formula	symmetry	system	method	remark	result
NaLi₃SiO₄	#88	V_Na	r2SCAN with HSE06 band edges	further charges may be stable	zero-phonon line energy E_ZPL for capture of an electron by the defect with charge 0 4.74 eV; relaxation energy for electron capture in charge state 0 1.47 eV; mean phonon energy of the q → q − 1 electron-capture transition with q = 0 77 meV; classical electron capture barrier ΔEb (initial charge 0) 1.83 eV; emission peak energy for radiative electron capture in charge state 0 3.28 eV; emission linewidth at 300 K for electron capture by the 0 charge state 0.83 eV
Sc₂NS	#166	-	r²SCAN	-	bulk modulus B0 147 GPa